{"compound": "SrRuTeO6", "space_group": "P312", "method": "GGA-PBEsol", "cell volume V (Z = 1) [Å³]": 126.7}
{"compound": "Cs2MoO4", "space_group": "C2/m", "method": "GGA-PBE", "volume of the unit cell [Å³]": 683.8, "number of atoms in the cell": 28}
{"compound": "Bi4Sb2S9", "space_group": "P21/m", "method": "r2SCAN+rVV10", "volume of the unit cell (Z = 2) [Å³]": 750.3, "volume per atom [Å³]": 25.01}
{"compound": "NaCrTiO4", "space_group": "Pnma", "method": "r2SCAN+U", "volume of the conventional unit cell [Å³]": 286.4, "number of formula units Z": 4}